Simulation summary

Compound, Space group, Method, Result
cubic Ba2ThIrO6, "Fm-3m, no. 225", r2SCAN, energy above hull 23 meV/atom; cohesive energy 6.15 eV/atom; states at Fermi level 0.41 per eV per atom; unenhanced Sommerfeld coefficient 9.8 mJ/(mol K²); density 8.47 g/cm³; formation energy with spin-orbit coupling -2.757 eV/atom
orthorhombic Ti2TaB4, "Immm, no. 71", r2SCAN, energy above hull 50 meV/atom; cohesive energy 6.96 eV/atom; states at Fermi level 0.28 per eV per atom; unenhanced Sommerfeld coefficient 4.55 mJ/(mol K²); density 7.69 g/cm³; formation energy with spin-orbit coupling -0.947 eV/atom
monoclinic Zr4Nb2C3S3, "C2/c, no. 15", r2SCAN, energy above hull 20 meV/atom; cohesive energy 6.96 eV/atom; states at Fermi level 0.37 per eV per atom; unenhanced Sommerfeld coefficient 10.4 mJ/(mol K²); density 6.35 g/cm³
monoclinic Cr5Te4Se4, "C2/m, no. 12", r2SCAN, energy above hull 31 meV/atom; cohesive energy 3.42 eV/atom; states at Fermi level 0.26 per eV per atom; unenhanced Sommerfeld coefficient 8.1 mJ/(mol K²); density 6.06 g/cm³; formation energy with spin-orbit coupling -0.602 eV/atom
Ti2CdC MAX phase, -, r2SCAN, energy above hull 14 meV/atom; cohesive energy 5.14 eV/atom; states at Fermi level 0.46 per eV per atom; unenhanced Sommerfeld coefficient 4.36 mJ/(mol K²); density 6.13 g/cm³
monoclinic La6Si2Te3Se, "C2/m, no. 12", r²SCAN+rVV10, energy above hull 10 meV/atom; cohesive energy 5.40 eV/atom; states at Fermi level 0.39 per eV per atom; unenhanced Sommerfeld coefficient 11.0 mJ/(mol K²); density 5.88 g/cm³; formation energy with spin-orbit coupling -1.632 eV/atom
tetragonal TaFe2Pt9, "P4/mmm, no. 123", r2SCAN, energy above hull 0.0 meV/atom; cohesive energy 6.17 eV/atom; states at Fermi level 0.49 per eV per atom; unenhanced Sommerfeld coefficient 13.9 mJ/(mol K²); density 18.89 g/cm³; formation energy with spin-orbit coupling -0.448 eV/atom
LaPd2Al8, C2/m, r2SCAN, energy above hull 0.0 meV/atom; cohesive energy 4.30 eV/atom; states at Fermi level 0.18 per eV per atom; unenhanced Sommerfeld coefficient 4.6 mJ/(mol K²); density 4.79 g/cm³
monoclinic Zr2GaGe, "P21/m, no. 11", r2SCAN, energy above hull 0.0 meV/atom; cohesive energy 5.38 eV/atom; states at Fermi level 0.38 per eV per atom; unenhanced Sommerfeld coefficient 3.64 mJ/(mol K²); density 7.12 g/cm³
tetragonal Th3PaSe4, "I4/mmm, no. 139", r²SCAN+rVV10, energy above hull 45 meV/atom; cohesive energy 6.22 eV/atom; states at Fermi level 0.86 per eV per atom; unenhanced Sommerfeld coefficient 16.16 mJ/(mol K²); density 10.18 g/cm³; formation energy with spin-orbit coupling -1.626 eV/atom
Ag5CuS3, C2/m, r2SCAN, energy above hull 82 meV/atom; cohesive energy 3.08 eV/atom; states at Fermi level 0.009 per eV per atom; unenhanced Sommerfeld coefficient 0.18 mJ/(mol K²); density 6.48 g/cm³
tetragonal MnPt7Sb2, "I4/mmm, no. 139", r2SCAN, energy above hull 12 meV/atom; cohesive energy 5.21 eV/atom; states at Fermi level 0.44 per eV per atom; unenhanced Sommerfeld coefficient 10.3 mJ/(mol K²); density 15.7 g/cm³; formation energy with spin-orbit coupling -0.364 eV/atom
monoclinic NiRh, "C2, no. 5", r2SCAN, energy above hull 27 meV/atom; cohesive energy 5.02 eV/atom; states at Fermi level 1.04 per eV per atom; unenhanced Sommerfeld coefficient 4.90 mJ/(mol K²); density 10.81 g/cm³
YCoB4, I4/mmm, r2SCAN, energy above hull 0.0 meV/atom; states at Fermi level 0.22 per eV per atom; unenhanced Sommerfeld coefficient 3.12 mJ/(mol K²); density 5.32 g/cm³
RuAu3Zn6, P21/m, r2SCAN, energy above hull 37 meV/atom; cohesive energy 2.71 eV/atom; states at Fermi level 0.31 per eV per atom; unenhanced Sommerfeld coefficient 7.2 mJ/(mol K²); density 12.11 g/cm³; formation energy with spin-orbit coupling -0.180 eV/atom
orthorhombic Ti2Nb10InSn3, "Pmmm, no. 47", r2SCAN, energy above hull 27 meV/atom; cohesive energy 5.56 eV/atom; states at Fermi level 1.31 per eV per atom; unenhanced Sommerfeld coefficient 49.3 mJ/(mol K²); density 8.37 g/cm³; formation energy with spin-orbit coupling -0.198 eV/atom